At the HSE06 level, BaSr5SSe3Te2 in Cm shows a shortest distance from Ba to its first shell of neighbours of 3.216 Å and a longest distance from Ba to its first shell of neighbours of 3.353 Å.